Calculated properties

Within HSE06+D3, C4H6O2 (Fdd2) is found to have a volume of the unit cell of 871.3 Å³ and a number of formula units Z of 8.

Within r2SCAN meta-GGA, YB3O6 (P21/c) is found to have a unit-cell volume of 384.4 Å³ and a number of formula units Z of 4.

Within r2SCAN meta-GGA, Pd2PtAl (P4/mmm) is found to have a conventional cell volume of 58.02 Å³ and a number of atoms in the cell of 4.

YMgAg (P-62m) was studied in r2SCAN meta-GGA, where its cell volume V (Z = 3) equals 211.4 Å³.

Within PET-OMat-S (machine-learned potential), GeSc2Te4 (I-4m2) is found to have a cell volume V (14 atoms) of 412.8 Å³.

Within SG4, ZrTa2Al4 (I4/mmm) is found to have a cell volume of 241.6 Å³ and a number of atoms in the cell of 14.

Within r2SCAN meta-GGA, Sr2GaO4 (I4/mmm) is found to have a unit cell volume of 189.8 Å³ and a number of formula units Z of 2.

Within SevenNet-l3i5 (machine-learned potential), CaZnSn (Cmc21) is found to have a conventional cell volume (Z = 4) of 291.2 Å³.

Within r²SCAN+rVV10, LiInSnSe4 (I-4) is found to have a conventional cell volume of 389.5 Å³ and a number of formula units Z of 2.

Within r2SCAN meta-GGA, TaCuGaAl (Pmmm) is found to have a conventional cell volume of 58.32 Å³ and a number of atoms in the cell of 4.

Mg3MoO6 (R3) was studied in r²SCAN+rVV10, where its cell volume (hexagonal axes) equals 310.2 Å³ and its number of formula units Z equals 3.

orthorhombic BiF3 was studied in PET-OMAD-S (machine-learned potential), where its cell volume V equals 223.1 Å³ and its number of formula units Z equals 4.

PdAg (Pm) was studied in EAM (force field), where its unit cell volume (Z = 3) equals 94.49 Å³.

Ag2AlF5 (Immm) was studied in DFT (PBEsol), where its unit cell volume equals 205.2 Å³, its number of formula units Z equals 2 and its volume per atom equals 12.83 Å³.

Within r2SCAN meta-GGA, Ga3P2As (Immm) is found to have a cell volume V (Z = 2) of 209.5 Å³ and a volume per atom of 17.46 Å³.

Within r2SCAN meta-GGA, HgAs2 (P-3m1) is found to have a cell volume of 85.20 Å³ and a number of formula units Z of 1.

Al6N5P (P3m1) was studied in DFT (PBEsol), where its unit cell volume (12 atoms) equals 140.9 Å³ and its volume per atom equals 11.74 Å³.

In2SnGeO7 (Cm) was studied in SG4, where its volume of the conventional unit cell (22 atoms) equals 304.6 Å³ and its volume per atom equals 13.84 Å³.

GeHfO4 (P-6m2) was studied in SevenNet-0 (machine-learned potential), where its unit-cell volume equals 307.6 Å³ and its number of atoms in the cell equals 12.

Within DFT (PBEsol), In2Ga5P3As4 (R3m) is found to have a volume of the unit cell (hexagonal axes) of 968.8 Å³, a number of formula units Z of 3 and a volume per atom of 23.07 Å³.

BaCu2GeS4 (P3_121) was studied in revTPSS, where its unit cell volume (24 atoms) equals 517.7 Å³.

Within HSE06 hybrid DFT, La2AgAl7 (P4mm) is found to have a unit cell volume (Z = 1) of 211.1 Å³.

inverse perovskite Sc3InN was studied in HSE06 hybrid DFT, where its unit-cell volume (5 atoms) equals 88.06 Å³.

Within PET-OMat-S (machine-learned potential), LiBeBi (P4/nmm) is found to have a conventional cell volume of 114.2 Å³ and a number of atoms in the cell of 6.

ZrNb3Si4 (Pm) was studied in PET-MAD-S 1.6 (machine-learned potential), where its conventional cell volume equals 126.2 Å³ and its number of formula units Z equals 1.

MnTiCl6 (R-3) was studied in r2SCAN meta-GGA, where its unit cell volume (hexagonal axes, Z = 3) equals 542.5 Å³.

Ga2AlAsSb2 (Imm2) was studied in r2SCAN meta-GGA, where its volume of the conventional unit cell equals 322.2 Å³ and its number of formula units Z equals 2.

Within r2SCAN meta-GGA, RbAuTe2 (P4/mbm) is found to have a unit cell volume of 290.8 Å³ and a number of formula units Z of 2.

W2GeC (P6_3/mmc) was studied in PET-OMat-S (machine-learned potential), where its unit-cell volume equals 108.5 Å³ and its number of formula units Z equals 2.

ScZrCd (I4mm) was studied in r2SCAN meta-GGA, where its unit cell volume equals 134.9 Å³, its number of formula units Z equals 2 and its volume per atom equals 22.49 Å³.

ZrVN2 (P4/mmm) was studied in SCAN, where its unit-cell volume (Z = 1) equals 43.83 Å³.

LiBa2CuF6 (Fm-3m) was studied in r2SCAN meta-GGA, where its unit-cell volume (Z = 4) equals 542.8 Å³ and its volume per atom equals 13.57 Å³.